Computed values

Within r2SCAN+rVV10, glassy Se49Ge46Te5 (remark: a learned potential made the glass; this method failed its lab check; its conductivities tend to be low) is found to have a κ_AF(300 K) of 0.187 W m⁻¹ K⁻¹ and a thermal diffusivity a (T = 300 K) of 0.129 mm²/s.

Within r2SCAN+U, triclinic Cl6 Co1 Na3 (#2) is found to have a 3d orbital population per Co atom (occupied states) of 6.9, a centre of gravity of the occupied Co 3d states with respect to the top of the valence band of -4.59 eV, a 3p orbital population per Cl atom (occupied states) of 5.6 and a centre of gravity of the occupied Cl 3p states with respect to the top of the valence band of -1.27 eV.

Within DFT (r2SCAN), tetragonal B2 C1 Ir2 La1 (#139) is found to have a ⟨V_Bader⟩(La) of 18.4 Å^3, a ⟨V_Bader⟩(Ir) of 17.9 Å^3, a ⟨V_Bader⟩(B) of 5.1 Å^3 and a ⟨V_Bader⟩(C) of 14.3 Å^3.

Within hybrid DFT (HSE06), orthorhombic Nb1 V1 W2 (#65) is found to have a volume per atom of 16 Å³ per atom.

Within DFT (r2SCAN), monoclinic Ir1 La2 Rh1 (#11) is found to have an average interband contribution to Im(ε) in the 800–2500 nm range of 39.

Within r2SCAN+rVV10, trigonal F2 N2 Zn1 (#164) is found to have a G of 9.8 GPa, a Young's modulus (Y) of 26.5 GPa, a Poisson's ratio σ of 0.35, a calculated density of 3.21 g/cc, a B of 21.1 GPa and a universal elastic anisotropy (A_U) of 16.

orthorhombic H1 Mn2 O5 V1 (#62) was studied in r2SCAN+U, where its E above hull equals 2 meV atom⁻¹ and its calculated density equals 3.86 g/cc.

Within DFT (r2SCAN), orthorhombic Mo3 Rh1 Ta4 (#47) is found to have a bulk modulus K of 245 GPa.

Within DFT (LDA), chalcopyrite CdGeAs2 (+3.6% shear strain between [001] and [110]) is found to have a lowest optical-branch frequency at the BZ center (negative for an imaginary mode) of 43.95 cm^-1.

Within DFT (r2SCAN), the (11-21) surface of hexagonal Sm1 Tl1 Zn1 (#194) (ZnTl-terminated, with Sm beneath) is found to have an electron work function of 3.9 eV.

Within an estimate of Ce³⁺'s light (r2SCAN+U ΔSCF and a learned potential's force constants), wollastonite (CaSiO3) (P-1) is found to have a Ce(III) luminescence Stokes shift (est.) of 0.20 eV and an estimated PL linewidth of each Ce(III) doublet component at T = 300 K of 180 meV.

The (100) surface of PtPd2Ag6 (C2/m) (8.4 Å film) was studied in DFT-PBEsol, where its surface energy per unit area equals 1.4 J/m^2.

tetragonal Ga2 Ni9 Ru1 (#123) was studied in DFT (r2SCAN), where its m(Ru) equals 1.59 μB.

LaBS3 (P21/m) (at 300 K) was studied in DFT (r2SCAN), where its v_median of heat carriers along the axis of largest κ equals 1.7 km s⁻¹ and its median lifetime of heat-carrying phonons along the direction of highest thermal conductivity equals 0.84 ps.

triclinic B1 O6 Sb1 Te1 (#2) was studied in a fit to the RPA's screening (on r2SCAN's bands), where its range-separation parameter equals 1.36 Å⁻¹.

cubic ZnGa2O4 (100) grown on tetragonal ZnSnAs2 (100) was studied in r2SCAN+rVV10, where its minimum distance across the interface d_min equals 1.90 angstrom.

monoclinic At2 Mn1 O6 (#4) was studied in r2SCAN+U, where its hole effective mass along c equals 1.3 m_e, its b-axis hole effective mass equals 3.3 m_e and its m_h* along a equals 5.7 m_e.

Within r2SCAN+rVV10, CsMgInCl6 (P312) is found to have an E above hull of 28 meV atom⁻¹, an E_coh per atom of 3.39 eV per atom and a calculated density of 2.83 g/cc.

orthorhombic O11 P2 W2 (#62) (at 300 K) was studied in DFT (r2SCAN), where its lattice thermal conductivity equals 3.0 W m⁻¹ K⁻¹, its lattice thermal conductivity without isotope scattering equals 3.1 W m⁻¹ K⁻¹, its κ_L at 100 nm grain size equals 2.4 W m⁻¹ K⁻¹, its phonon thermal diffusivity equals 1.5 mm²/s, its volumetric specific heat at constant volume equals 2.05 MJ/(m³ K) and its heat-capacity-weighted relative anharmonic linewidth (% of phonon frequency) equals 1.8.

Within hybrid DFT (HSE06), trigonal Cl6 Na1 V1 Zn1 (#163) is found to have a calculated direct band gap of 2.83 eV.

Within hybrid DFT (HSE06), C20H20MnN2O8 (P-1) is found to have a calculated single-layer band gap of 2.31 eV.

orthorhombic Nb1 O4 V1 (#51) was studied in PBEsol+DMFT, where its largest paramagnetic-state d-shell local moment at long times equals 1.878 μB and its maximum short-time (τ = 0) d-shell moment equals 2.156 μB.

Within DFT (r2SCAN), YbPt (Pnma) is found to have an imaginary part of the interband dielectric function at 3 eV of 12 and an imaginary part of the interband dielectric function at 5 eV of 6.9.

Within DFT (r2SCAN), RhZn7 (Fm-3m) is found to have an orbital-resolved DOS at E_F for Rh 4d (eV⁻¹ per Rh atom) of 0.57 and an orbital-resolved DOS at E_F for Zn 3d (eV⁻¹ per Zn atom) of 0.007.

FePoBr6 (P-1) was studied in r2SCAN+U+rVV10, where its calculated band gap equals 2.4 eV.

Interstitial F in Li2B6O9F2 (Cc) was studied in r2SCAN with HSE06 band edges, where its E(0/-) - E_VBM equals 2.08 eV and its E_CBM - E(0/-) equals 6.04 eV.

Within DFT (r2SCAN), tetragonal Gd2 O5 Pt1 Ra1 (#127) is found to have a 5d orbital population per Gd atom (occupied states) of 1.2, a centre of gravity of the occupied Gd 5d states with respect to the top of the valence band of -3.30 eV, a 4f orbital population per Gd atom (occupied states) of 7.1, a centre of gravity of the occupied Gd 4f states with respect to the top of the valence band of -3.36 eV, a 5d orbital population per Pt atom (occupied states) of 8.3 and a centre of gravity of the occupied Pt 5d states with respect to the top of the valence band of -2.49 eV.

Fe2VGa (Fm-3m) was studied in DFT (r2SCAN), where its magnetic moment equals 0.0 μB per atom.

Within r2SCAN+rVV10, monoclinic Cs1 Rb1 Sb2 Se4 (#5) is found to have an electron DOS effective mass of 1.2 m_e, an effective density of states at the conduction band edge at 300 K of 3.3e+19 cm^-3, an energy offset of the second conduction band from the first of 0.06 eV, a hole effective mass m_h* of 3.3 m_e, a valence-band density-of-states effective mass of 3.6 m_e and an effective density of states at the valence band edge at 300 K of 1.7e+20 cm^-3.

ZrVAg (P4/nmm) was studied in SG4, where its formation energy per atom equals 0.0 eV per atom.

Within r2SCAN+rVV10 and r2SCAN, monoclinic HgC4N3H5Cl2 (#11) is found to have an electron Fröhlich coupling constant of 4.34, an electron polaron binding energy of 95 meV, an electron effective mass including polaronic renormalisation of 3.2 m_e, a hole polaron coupling constant (Froehlich alpha) of 5.52 and a mean LO phonon frequency ω_LO of 21 meV.

orthorhombic Dy1 K1 Mo2 O8 (#60) was studied in r2SCAN shifted to the HSE06 gap, where its refractive index in the long-wavelength limit equals 1.95, its ion-clamped dielectric constant equals 3.78, its index of refraction n for 589 nm light equals 1.99, its long-wavelength birefringence equals 0.017, its birefringence value (Δn) at λ = 589 nm equals 0.015 and its constringence equals 29.